compound; space group; functional; spin magnetisation [T]
inverse Heusler TiFe2Co; -; r2SCAN + SOC; 1.20
orthorhombic Mn5Ru6Ga; Cmmm; r2SCAN + SOC; 1.08